At the DFT (r2SCAN) level, monoclinic YSiF$_7$ (space group No. 4) shows a phonon free energy F$_{ph}$(50 K) of 66 meV per atom, a phonon free energy F$_{ph}$(100 K) of 65 meV per atom, a phonon free energy F$_{ph}$(200 K) of 56 meV per atom, a phonon free energy F$_{ph}$(298 K) of 39 meV per atom, a phonon free energy F$_{ph}$(600 K) of -48 meV per atom and a phonon free energy F$_{ph}$(1000 K) of -218 meV per atom. According to DFT (r2SCAN), HfZrO4 (space group P-4m2) has a phonon free energy F$_{ph}$(50 K) of 67 meV per atom, a phonon free energy F$_{ph}$(100 K) of 66 meV per atom, a phonon free energy F$_{ph}$(200 K) of 56 meV per atom, a phonon free energy F$_{ph}$(298 K) of 39 meV per atom, a phonon free energy F$_{ph}$(600 K) of -48 meV per atom and a phonon free energy F$_{ph}$(1000 K) of -218 meV per atom. At the r2SCAN+U level, Fe2TiO5 (space group C2/c) shows a phonon free energy F$_{ph}$(50 K) of 68 meV per atom, a phonon free energy F$_{ph}$(100 K) of 68 meV per atom, a phonon free energy F$_{ph}$(200 K) of 60 meV per atom, a phonon free energy F$_{ph}$(298 K) of 46 meV per atom, a phonon free energy F$_{ph}$(600 K) of -33 meV per atom and a phonon free energy F$_{ph}$(1000 K) of -194 meV per atom. According to r2SCAN+rVV10, orthorhombic RbErZnTe$_3$ (space group No. 63) has a phonon free energy F$_{ph}$(50 K) of 17 meV per atom, a phonon free energy F$_{ph}$(100 K) of 9 meV per atom, a phonon free energy F$_{ph}$(200 K) of -22 meV per atom, a phonon free energy F$_{ph}$(298 K) of -65 meV per atom, a phonon free energy F$_{ph}$(600 K) of -241 meV per atom and a phonon free energy F$_{ph}$(1000 K) of -534 meV per atom. According to DFT (r2SCAN), tetragonal TmBi$_2$O$_4$I (space group No. 123) has a phonon free energy F$_{ph}$(50 K) of 45 meV per atom, a phonon free energy F$_{ph}$(100 K) of 41 meV per atom, a phonon free energy F$_{ph}$(200 K) of 24 meV per atom, a phonon free energy F$_{ph}$(298 K) of -2 meV per atom, a phonon free energy F$_{ph}$(600 K) of -121 meV per atom and a phonon free energy F$_{ph}$(1000 K) of -338 meV per atom. According to r2SCAN+rVV10, tetragonal Ag$_2$HgSiTe$_4$ (space group No. 121) has a phonon free energy F$_{ph}$(50 K) of 20 meV per atom, a phonon free energy F$_{ph}$(100 K) of 11 meV per atom, a phonon free energy F$_{ph}$(200 K) of -21 meV per atom, a phonon free energy F$_{ph}$(298 K) of -64 meV per atom, a phonon free energy F$_{ph}$(600 K) of -240 meV per atom and a phonon free energy F$_{ph}$(1000 K) of -533 meV per atom. At the DFT (r2SCAN) level, Ruddlesden–Popper Ba$_3$Zr$_2$O$_7$ shows a phonon free energy F$_{ph}$(50 K) of 49 meV per atom, a phonon free energy F$_{ph}$(100 K) of 46 meV per atom, a phonon free energy F$_{ph}$(200 K) of 31 meV per atom, a phonon free energy F$_{ph}$(298 K) of 8 meV per atom, a phonon free energy F$_{ph}$(600 K) of -104 meV per atom and a phonon free energy F$_{ph}$(1000 K) of -309 meV per atom. At the DFT (r2SCAN) level, alpha-NbPt$_3$ shows a phonon free energy F$_{ph}$(50 K) of 24 meV per atom, a phonon free energy F$_{ph}$(100 K) of 19 meV per atom, a phonon free energy F$_{ph}$(200 K) of -4 meV per atom, a phonon free energy F$_{ph}$(298 K) of -38 meV per atom, a phonon free energy F$_{ph}$(600 K) of -187 meV per atom and a phonon free energy F$_{ph}$(1000 K) of -445 meV per atom. According to DFT (r2SCAN), BiRhTiO6 (space group P312) has a phonon free energy F$_{ph}$(50 K) of 63 meV per atom, a phonon free energy F$_{ph}$(100 K) of 62 meV per atom, a phonon free energy F$_{ph}$(200 K) of 52 meV per atom, a phonon free energy F$_{ph}$(298 K) of 36 meV per atom, a phonon free energy F$_{ph}$(600 K) of -52 meV per atom and a phonon free energy F$_{ph}$(1000 K) of -225 meV per atom. According to r2SCAN+rVV10, tetragonal Sr$_3$Te$_2$S (space group No. 139) has a phonon free energy F$_{ph}$(50 K) of 20 meV per atom, a phonon free energy F$_{ph}$(100 K) of 14 meV per atom, a phonon free energy F$_{ph}$(200 K) of -13 meV per atom, a phonon free energy F$_{ph}$(298 K) of -52 meV per atom, a phonon free energy F$_{ph}$(600 K) of -215 meV per atom and a phonon free energy F$_{ph}$(1000 K) of -491 meV per atom. According to DFT (r2SCAN), hexagonal Bi(BF$_4$)$_3$ (space group No. 176) has a phonon free energy F$_{ph}$(50 K) of 80 meV per atom, a phonon free energy F$_{ph}$(100 K) of 77 meV per atom, a phonon free energy F$_{ph}$(200 K) of 65 meV per atom, a phonon free energy F$_{ph}$(298 K) of 46 meV per atom, a phonon free energy F$_{ph}$(600 K) of -47 meV per atom and a phonon free energy F$_{ph}$(1000 K) of -222 meV per atom. According to DFT (r2SCAN), hexagonal NiCu (space group No. 194) has a phonon free energy F$_{ph}$(50 K) of 36 meV per atom, a phonon free energy F$_{ph}$(100 K) of 34 meV per atom, a phonon free energy F$_{ph}$(200 K) of 19 meV per atom, a phonon free energy F$_{ph}$(298 K) of -6 meV per atom, a phonon free energy F$_{ph}$(600 K) of -125 meV per atom and a phonon free energy F$_{ph}$(1000 K) of -342 meV per atom.